Computed values

With r2SCAN + spin-orbit coupling, we obtain for Ag2Hg2Te3O12 in P21/c, no. 14 a VB spin splitting of 0.00 meV, a spin-splitting parameter α of the valence band of 0.00 eV Å, a CB spin splitting of 0.00 meV and a CB spin-splitting coefficient α of 0.00 eV Å.

Calculations on GaSBr in C2/m, no. 12 with vdW-DF-C09 (remark: without LO-TO splitting) yield a maximum zone-center phonon frequency (no LO-TO splitting) of 357 cm⁻¹.